First-principles data

vdW-DF-cx run on TaC (P-62m) finished: unit cell volume (Z = 3) = 72.16 Å³, volume per atom = 12.03 Å³
LDA run on CaAlCl6 (Fm-3m) finished: unit cell volume (32 atoms) = 942.6 Å³, volume per atom = 29.46 Å³
PET-MAD-S 1.6 (machine-learned potential) run on Mg3Cd4SeTe6 (Cm) finished: unit cell volume (28 atoms) = 938.8 Å³, volume per atom = 33.53 Å³
r2SCAN+rVV10 run on Lu4Pt3N4 (P-43m) finished: unit cell volume = 169.9 Å³, number of atoms in the cell = 11
r2SCAN+U run on CuFe5(PO4)6 (R3) finished: unit cell volume (hexagonal axes, Z = 3) = 1272 Å³
r2SCAN run on TiPtB (P-3m1) finished: unit cell volume (Z = 2) = 72.84 Å³, volume per atom = 12.14 Å³
r2SCAN run on Ga2Se3 (Pbcn) finished: unit cell volume (20 atoms) = 420.8 Å³
r2SCAN run on Hf2MnIn (Fm-3m) finished: unit cell volume (Z = 4) = 321.4 Å³, volume per atom = 20.09 Å³